Calculated properties

r2SCAN meta-GGA run on Zr2Cu3 (I4/mmm, No. 139) finished: volume of the unit cell (10 atoms) = 160.8 Å³
r2SCAN meta-GGA run on Hf3AlN (Cmcm, No. 63) finished: volume of the unit cell = 332.4 Å³, number of formula units Z = 4
HSE06 hybrid DFT run on Cu3WAs2 (P-4m2) finished: volume of the unit cell = 88.82 Å³, number of atoms in the cell = 6, volume per atom = 14.80 Å³
DFT (PBEsol) run on Pb2Sb2O4ICl (Amm2, No. 38) finished: volume of the unit cell = 402.0 Å³, number of formula units Z = 2
r2SCAN meta-GGA run on Mg2Ru5Sn2Sb (C2/m) finished: volume of the unit cell = 313.6 Å³, number of atoms in the cell = 20
EAM (force field) run on Ti2Co3Al2 (R3m, No. 160) (remark: doubtful: it relaxed to a cell whose proportions differ from the given one's by over 8%) finished: volume of the unit cell (hexagonal axes, 21 atoms) = 305.1 Å³, volume per atom = 14.53 Å³
DFT (PBE) run on ZrWAlC (P-6m2, No. 187) finished: volume of the unit cell (Z = 2) = 121.5 Å³, volume per atom = 15.18 Å³
SevenNet-l3i5 (machine-learned potential) run on rocksalt barium oxide (Fm-3m, No. 225) finished: volume of the unit cell = 176.7 Å³, number of atoms in the cell = 8, volume per atom = 22.09 Å³
r2SCAN meta-GGA run on Pd3Pt3NiSn (Amm2, No. 38) finished: volume of the unit cell (16 atoms) = 242.3 Å³
DFT (PBE) run on ZrW2O8 (zirconium tungstate) (P213, No. 198) finished: volume of the unit cell = 800.4 Å³, number of atoms in the cell = 44
r2SCAN meta-GGA run on B2 WMo finished: volume of the unit cell = 31.63 Å³, number of formula units Z = 1
OFR2 run on AgAuSn (I4mm, No. 107) finished: volume of the unit cell = 116.9 Å³, number of atoms in the cell = 6
r2SCAN+rVV10 run on Rb4K6Tl5Cl15 (C2/m, No. 12) finished: volume of the unit cell (60 atoms) = 1644 Å³, volume per atom = 27.40 Å³
PBE+D3 run on SnGeO4 (P-421m, No. 113) finished: volume of the unit cell = 136.0 Å³, number of formula units Z = 2
PET-OMat-S (machine-learned potential) run on NbCo2 (P63/mmc, No. 194) finished: volume of the unit cell (12 atoms) = 152.0 Å³
r2SCAN meta-GGA run on LiBaAlP2 (C2/m, No. 12) finished: volume of the unit cell (20 atoms) = 445.2 Å³
r2SCAN+rVV10 run on Bi2O2(TeO3) (P1, No. 1) finished: volume of the unit cell (Z = 4) = 519.4 Å³
r2SCAN meta-GGA run on RuPtNi3Al3 (Amm2, No. 38) finished: volume of the unit cell (Z = 2) = 199.6 Å³, volume per atom = 12.48 Å³
DFT (PBEsol) run on Y3RuGa3Ge2 (P-62m) finished: volume of the unit cell = 172.6 Å³, number of atoms in the cell = 9
DFT (PBEsol) run on NaThRuH6 (F-43m, No. 216) finished: volume of the unit cell = 357.5 Å³, number of formula units Z = 4
PBEsol+D3(BJ) run on CsRbZnTe (F-43m, No. 216) finished: volume of the unit cell (16 atoms) = 589.8 Å³, volume per atom = 36.86 Å³
PBEsol+D3(BJ) run on BSF (Amm2, No. 38) finished: volume of the unit cell (Z = 2) = 99.98 Å³
r2SCAN meta-GGA run on HfTa2NbC4 (C2/m) finished: volume of the unit cell (Z = 2) = 183.1 Å³
r2SCAN meta-GGA run on PtFe (Pm-3m) (remark: not the ground state) finished: volume of the unit cell (2 atoms) = 28.37 Å³
r2SCAN meta-GGA run on KRbMnF5 (Pmmm, No. 47) finished: volume of the unit cell = 142.7 Å³, number of atoms in the cell = 8, volume per atom = 17.84 Å³
rigid-ion Morse (force field) run on Sc2Zn2O5 (P-3m1) finished: volume of the unit cell (9 atoms) = 103.9 Å³
rSCAN run on CaSiO3 (calcium metasilicate) (R-3c, No. 167) finished: volume of the unit cell (hexagonal axes) = 272.7 Å³, number of atoms in the cell = 30
LDA+U run on CoSbTe (P213, No. 198) finished: volume of the unit cell (12 atoms) = 229.3 Å³, volume per atom = 19.11 Å³
r2SCAN+rVV10 run on SnGeS3 (R-3) (remark: doubtful: it relaxed to a cell whose proportions differ from the given one's by over 8%) finished: volume of the unit cell (hexagonal axes) = 710.0 Å³, number of atoms in the cell = 30
AM05 run on CV2 (P-3m1, No. 164) finished: volume of the unit cell = 31.65 Å³, number of formula units Z = 1
r2SCAN meta-GGA run on MnFe2Ir4 (I4/mmm, No. 139) finished: volume of the unit cell = 189.3 Å³, number of atoms in the cell = 14
r2SCAN meta-GGA run on La3Zn2Ge (P-3m1) finished: volume of the unit cell (Z = 1) = 159.1 Å³